Simulation summary

When the (100) facet of PdTe₅ (palladium telluride) [P2/m, #10] (Te termination above Te and PdTe) is calculated with r2SCAN+rVV10, the scalar surface stress ½ Tr f (positive if tensile) is 0.9 N/m.
We ran r2SCAN on the (103) facet of La₃Nb₂N₆ (lanthanum niobium nitride) [I4/mmm, #139] (La termination above 2 N) and found that its scalar surface stress ½ Tr f (positive if tensile) is 2.1 N/m.
When Ge₂SbS₃ (100) [P2₁/m, #11] (S termination above Ge) is calculated with r2SCAN+rVV10, the scalar surface stress ½ Tr f (positive if tensile) is 0.6 N/m.
We ran r2SCAN+rVV10 on the (001) facet of BaSrTiSe₄ (barium strontium titanium selenide) [P2₁/m, #11] (Ba termination above Se) and found that its scalar surface stress ½ Tr f (positive if tensile) is 0.2 N/m.
We ran r2SCAN on YB₂C (201) [Pbam, #55] (B termination above B and Y) and found that its scalar surface stress ½ Tr f (positive if tensile) is 0.4 N/m.
When the (100) facet of V₁₂O₂₉ (vanadium oxide) [C2/m, #12] (a half-occupied layer of O termination above O and O) is calculated with r2SCAN, the scalar surface stress ½ Tr f (positive if tensile) is 0.0 N/m.
When the (21̄1̄4) facet of V₆C₅ (vanadium carbide) [P3₁12, #151] (V₆C₅ termination above V₆C₅) is calculated with r2SCAN, the scalar surface stress ½ Tr f (positive if tensile) is 4.7 N/m.
When cotunnite-type CaH₂ (001) (H termination above Ca) is calculated with r2SCAN, the scalar surface stress ½ Tr f (positive if tensile) is -0.4 N/m.
When hexagonal Na₃Bi (101̄0) [P6₃/mmc, #194] (a half-occupied layer of Na termination above Na₂Bi) is calculated with r2SCAN+rVV10, the scalar surface stress ½ Tr f (positive if tensile) is 0.4 N/m.
We ran r2SCAN on the (011) facet of La₃Pd₄Zn₄ intermetallic [Immm, #71] (LaZn termination above Pd) and found that its scalar surface stress ½ Tr f (positive if tensile) is 1.6 N/m.
We ran r2SCAN on β′-AgZn (111) (a half-occupied layer of Ag termination above Zn) and found that its scalar surface stress ½ Tr f (positive if tensile) is 1.2 N/m.
When the (100) facet of SrIrIn₆ intermetallic [Pmma, #51] (a half-occupied layer of In termination above In) is calculated with r2SCAN, the scalar surface stress ½ Tr f (positive if tensile) is 0.1 N/m.
We ran r2SCAN on trigonal Cr₅S₆ (101̄0) (Cr₃S₄ termination above Cr₄S₄) and found that its scalar surface stress ½ Tr f (positive if tensile) is 0.2 N/m.
When the (0001) facet of Zr₅Ga₃ intermetallic [P6₃/mcm, #193] (a half-occupied layer of Zr termination above Zr₃Ga₃) is calculated with r2SCAN, the scalar surface stress ½ Tr f (positive if tensile) is 0.7 N/m.
We ran r2SCAN on the (10-1) surface of ScHf2Zr3N6 [C2/m] (ending in ScHf2Zr3N6 over ScHf2Zr3N6) and found that its scalar surface stress ½ Tr f (positive if tensile) is 3.8 N/m.
We ran r2SCAN+rVV10 on Ag₂TeSeS₂ (010) [Cc, #9] (S termination above Ag) and found that its scalar surface stress ½ Tr f (positive if tensile) is -0.1 N/m.
When MnSnSb₂O₈ (001) [Cmmm, #65] (a half-occupied layer of MnO₂ termination above SbO₂) is calculated with r2SCAN, the scalar surface stress ½ Tr f (positive if tensile) is 0.3 N/m.
We ran r2SCAN on Cu₄P₃Se₄ (100) [P1̄, #2] (Cu termination above P) and found that its scalar surface stress ½ Tr f (positive if tensile) is 0.4 N/m.
When Heusler Ni₂NbAl (111) (a half-occupied layer of Al termination above Ni) is calculated with r2SCAN, the scalar surface stress ½ Tr f (positive if tensile) is 1.7 N/m.
When the (011̄5) facet of Sr₄AgF₁₀ (strontium silver fluoride) [R3̄m, #166] (5 F termination above Sr₄Ag) is calculated with r2SCAN, the scalar surface stress ½ Tr f (positive if tensile) is 1.4 N/m.
We ran r2SCAN on the (110) surface of Fe2NiSi [F-43m] (ending in Fe2NiSi over Fe2NiSi) and found that its scalar surface stress ½ Tr f (positive if tensile) is 3.2 N/m.
We ran r2SCAN on the (100) surface of UAs2 [P4/nmm] (ending in UAs2 over UAs2) and found that its scalar surface stress ½ Tr f (positive if tensile) is 0.7 N/m.
When the (001) surface of ZnAs2 [P21/c] (ending in ZnAs over ZnAs and 2 As) is calculated with r2SCAN, the scalar surface stress ½ Tr f (positive if tensile) is 1.6 N/m.
We ran r2SCAN on the (001) surface of OsSbS [P21/c] (ending in Sb over S) and found that its scalar surface stress ½ Tr f (positive if tensile) is 0.2 N/m.